{"compound": "orthorhombic TiGe2(111) on a δ-UO3(110) substrate", "method": "r²SCAN+rVV10", "remark": "this method failed a lab check: work of separation", "work of separation [J/m²]": 0.82}
{"compound": "cubic antiperovskite Ca3PN(110) on a perovskite LaLuO3(100) substrate", "method": "r²SCAN+rVV10", "work of separation [J/m²]": 0.98, "shortest distance across [Å]": 2.24, "interface dipole [eV]": -0.76}
{"compound": "trigonal CaSb2O6(10-12) on a cubic GaP(100) substrate", "method": "r²SCAN+rVV10", "work of separation [J/m²]": 1.64, "shortest distance across [Å]": 1.85, "interface dipole [eV]": -0.29}
{"compound": "P6/mmm YSi2(10-11) on I4/mmm Ba2SnO4(001), fit 2", "method": "r²SCAN+rVV10", "remark": "this method failed a lab check: work of separation", "work of separation [J/m²]": 0.655}
{"compound": "P-3m1 Hf2N2S(0001) on R3m InSe(0001)", "method": "r²SCAN+rVV10", "work of separation [J/m²]": 0.282, "shortest distance across [Å]": 3.35, "interface dipole [eV]": 0.0369}
{"compound": "NaTl-type LiGa(111) on a MAX-phase Zr2InN(0001) substrate", "method": "r²SCAN+rVV10", "work of separation [J/m²]": 2.18, "shortest distance across [Å]": 2.73, "contact potential [eV]": -1.43}
{"compound": "P6/mmm VB2(10-11) on R-3c Cr2O3(10-11)", "method": "r²SCAN+rVV10", "remark": "this method failed a lab check: work of separation", "work of separation [J/m²]": 2.25}
{"compound": "P-3m1 BaMg2P2(10-11) on Fm-3m PbS(100)", "method": "r²SCAN+rVV10", "work of separation [J/m²]": 0.861, "shortest distance across [Å]": 2.52, "interface dipole [eV]": -1.04}
{"compound": "orthorhombic SiSe2(110) on an orthorhombic Na2PtO2(011) substrate", "method": "r²SCAN+rVV10", "work of separation [J/m²]": 0.32, "shortest distance across [Å]": 2.94, "interface dipole [eV]": 1.48}
{"compound": "Pm-3m KTaO3(110) on Pm-3m SrTiO3(110), fit 2", "method": "r²SCAN+rVV10", "work of separation [J/m²]": 3.08, "shortest distance across [Å]": 1.97, "interface dipole [eV]": -0.0422}
{"compound": "cubic ZnS(111)A on a GaSe(0001) [P63/mmc] substrate", "method": "r²SCAN+rVV10", "work of separation [J/m²]": 0.376, "shortest distance across [Å]": 2.96, "interface dipole [eV]": 0.603}
{"compound": "cubic Ge(110) on a cubic PbTiO3(100) substrate, coincidence cell 3", "method": "r²SCAN+rVV10", "work of separation [J/m²]": 0.806, "shortest distance across [Å]": 1.91, "interface dipole [eV]": 0.454}
{"compound": "rhombohedral NiS(11-20) on a cubic YH2(111) substrate", "method": "r²SCAN+rVV10", "work of separation [J/m²]": 2.06, "shortest distance across [Å]": 1.62, "contact potential [eV]": 2.82}
{"compound": "hexagonal YCuO2(11-20) on a hexagonal InN(11-20) substrate, coincidence cell 2", "method": "r²SCAN+rVV10", "work of separation [J/m²]": 1.51, "shortest distance across [Å]": 2.13, "interface dipole [eV]": -1.51}
{"compound": "TiO2(100) [P42/mnm] on a rhombohedral CuRhO2(01-12) substrate", "method": "r²SCAN+rVV10", "work of separation [J/m²]": 1.16, "shortest distance across [Å]": 1.96, "interface dipole [eV]": 0.962}
{"compound": "chalcopyrite CaGeN2(110) on a trigonal Pr2O3(0001) substrate", "method": "r²SCAN+rVV10", "work of separation [J/m²]": 1.42, "shortest distance across [Å]": 1.91, "interface dipole [eV]": -0.292}
{"compound": "B2 HoRh(110) on a cubic PbSe(100) substrate", "method": "r²SCAN+rVV10", "remark": "this method failed a lab check: work of separation", "work of separation [J/m²]": 1.60}
{"compound": "cubic MgPd(100) on an orthorhombic ThS2(100) substrate", "method": "r²SCAN+rVV10", "remark": "this method failed a lab check: work of separation", "work of separation [J/m²]": 1.57}
{"compound": "bcc Li(100) on an orthorhombic TiGe2(111) substrate", "method": "r²SCAN+rVV10", "work of separation [J/m²]": 2.10, "shortest distance across [Å]": 2.47, "contact potential [eV]": -1.40}
{"compound": "1T'-MoTe2(001) on an orthorhombic MgGeN2(100) substrate", "method": "r²SCAN+rVV10", "remark": "this method failed a lab check: work of separation", "work of separation [J/m²]": 0.48}
{"compound": "cubic ScSb(100) on a monoclinic HfO2(10-1) substrate", "method": "r²SCAN+rVV10", "remark": "this method failed a lab check: work of separation", "work of separation [J/m²]": 1.12}
{"compound": "fcc Pd(111) on a hexagonal CdSe(10-10) substrate", "method": "r²SCAN+rVV10", "remark": "this method failed a lab check: work of separation", "work of separation [J/m²]": 1.62}
{"compound": "P42/mnm GeO2(100) on I-42m Cu2CdGeTe4(001)", "method": "r²SCAN+rVV10", "work of separation [J/m²]": 0.38, "shortest distance across [Å]": 2.19, "interface dipole [eV]": 0.98}
{"compound": "P4/mbm Nb3B2(100) on Fm-3m TiN(100)", "method": "r²SCAN+rVV10", "work of separation [J/m²]": 2.54, "shortest distance across [Å]": 2.19, "contact potential [eV]": 0.70}